Computed values

compound	space group	theory	result
Nd4Ni2PbSb3	Amm2	r2SCAN	volume of the unit cell 541.8 Å³; number of formula units Z 2
RuNiCu	Fmm2	PBE	conventional cell volume (Z = 4) 151.0 Å³
ScGa₂N₃	P3m1	LDA	unit-cell volume (Z = 2) 143.3 Å³
calcite-type indium(III) borate	-	PET-MAD-S 1.6 (machine-learned potential)	volume of the conventional unit cell (hexagonal axes) 314.7 Å³; number of formula units Z 6